Calculated properties

With HSE06, we obtain for RuPdAs [P4/nmm] a unit cell volume of 92.93 Å³ and a number of formula units Z of 2. Calculations on rhombohedral barium bismuthate [R$\bar{3}$] with PBEsol yield a volume of the unit cell (hexagonal axes) of 491.2 Å³, a number of formula units Z of 6 and a volume per atom of 16.37 Å³. Calculations on Li$_4$NaCs$_2$SbTe$_2$ [P4/nmm] with HSE06+D3 yield a volume of the conventional unit cell (Z = 2) of 521.8 Å³. Calculations on TaW$_2$ [P$\bar{3}$m1] with PBEsol yield a unit cell volume (3 atoms) of 48.62 Å³. With r2SCAN, we obtain for Zr$_2$B$_3$ [Cmcm] a volume of the conventional unit cell of 231.4 Å³, a number of atoms in the cell of 20 and a volume per atom of 11.57 Å³. Calculations on YRu2O6 [P-31m] with r2SCAN yield a volume of the unit cell of 111.2 Å³, a number of atoms in the cell of 9 and a volume per atom of 12.36 Å³. With PBEsol, we obtain for CoRh$_2$W [Cmcm] a volume of the unit cell of 208.4 Å³ and a number of formula units Z of 4. With r²SCAN+rVV10, we obtain for NiMn2S3 [P63/mcm] a cell volume (Z = 2) of 192.1 Å³ and a volume per atom of 16.01 Å³. Calculations on Nb$_2$VC$_2$ [Immm] with r²SCAN+SOC yield a unit-cell volume (10 atoms) of 121.3 Å³. With HSE06, we obtain for Ga$_2$AlSn$_6$N$_3$ [C2/m] a volume of the unit cell of 453.7 Å³ and a number of atoms in the cell of 24. Calculations on Au$_4$V$_3$Nb [I4/mmm] with HSE06 yield a volume of the unit cell (Z = 2) of 271.3 Å³. Calculations on MnF3 [Pm-3m] with r2SCAN yield a unit cell volume of 56.11 Å³ and a number of atoms in the cell of 4. Calculations on In$_4$Al$_2$Ba$_3$ [C2/m] with r2SCAN yield a unit cell volume of 584.8 Å³ and a number of formula units Z of 2. With r2SCAN, we obtain for Ta$_2$La$_2$CaLi$_2$SiO$_{12}$ [I4$_1$/acd] a conventional cell volume of 2010 Å³ and a number of atoms in the cell of 160. Calculations on PtZrGe [F$\bar{4}$3m] with LDA yield a unit-cell volume (Z = 4) of 227.8 Å³ and a volume per atom of 18.98 Å³. Calculations on arsenolite (As4O6) [Fd-3m] with r2SCAN yield a unit cell volume of 1418 Å³ and a number of atoms in the cell of 80. With PBEsol, we obtain for Co2Cu4Al [Cm] a unit cell volume of 160.6 Å³, a number of atoms in the cell of 14 and a volume per atom of 11.47 Å³. Calculations on lead tetrafluoride (PbF$_4$) [I4/mmm] with r²SCAN+D3(BJ) yield a cell volume V of 142.9 Å³ and a number of atoms in the cell of 10. With r2SCAN, we obtain for Co$_4$Nd$_2$Ba$_2$O$_{11}$ [Pmmm] a unit cell volume of 236.5 Å³, a number of atoms in the cell of 19 and a volume per atom of 12.45 Å³. Calculations on In3BiPt [Cm] with PET-OMat-S (machine-learned potential) yield a unit cell volume (10 atoms) of 278.5 Å³. With PET-OMat-S+D3(BJ) (machine-learned potential), we obtain for Sn$_2$Cd$_2$P$_3$As [C2] a cell volume of 415.3 Å³, a number of formula units Z of 2 and a volume per atom of 25.96 Å³. With r2SCAN, we obtain for SnCs$_2$Br$_2$F$_2$ [Pnma] a unit cell volume (28 atoms) of 928.8 Å³ and a volume per atom of 33.17 Å³. Calculations on MgPdO3 [R-3] with r²SCAN+rVV10 yield a unit cell volume (hexagonal axes) of 312.9 Å³, a number of atoms in the cell of 30 and a volume per atom of 10.43 Å³. With rev-vdW-DF2, we obtain for hexagonal graphite (carbon) a volume of the unit cell of 34.80 Å³ and a number of atoms in the cell of 4. With PBE, we obtain for B1 scandium nitride a unit-cell volume of 92.23 Å³, a number of atoms in the cell of 8 and a volume per atom of 11.53 Å³. With r2SCAN, we obtain for Sn$_5$Na [P$\bar{4}$2$_1$m] a unit-cell volume of 360.5 Å³ and a number of atoms in the cell of 12. With r2SCAN, we obtain for Zr$_6$MgTe$_2$ [P$\bar{6}$2m] a cell volume (Z = 1) of 203.3 Å³ and a volume per atom of 22.59 Å³. With PET-MAD-S 1.6 (machine-learned potential), we obtain for ZnPbSSe [P3m1] a unit cell volume (4 atoms) of 113.1 Å³ and a volume per atom of 28.27 Å³. Calculations on RuIrO4 [Cmmm] with mBEEF yield a volume of the conventional unit cell of 125.5 Å³ and a number of formula units Z of 2. With HSE06, we obtain for GaCu$_2$AuMg$_4$ [C2/m] a unit cell volume of 270.8 Å³, a number of formula units Z of 2 and a volume per atom of 16.93 Å³. Calculations on Sn$_2$BaS$_3$ [I4/mmm] with r2SCAN yield a cell volume (12 atoms) of 334.4 Å³. With PBEsol, we obtain for CoMnGe [P$\bar{6}$2m] a unit cell volume of 112.2 Å³ and a number of formula units Z of 3.